Simulation summary

YNi2Si2 (space group P4/nmm, No. 129) | r2SCAN meta-GGA | ρ_calc 5.95 g cm⁻³ | E_compound − E_competing phases -55 meV atom⁻¹ | cohesive energy 5.42 eV/atom | density of states at the Fermi level 0.50 per eV per atom
delafossite CuGaO2 | r2SCAN+U | ρ_calc 6.28 g cm⁻³ | E_compound − E_competing phases -27 meV atom⁻¹ [measured: density = 6.034 g/cm³ (X-ray)]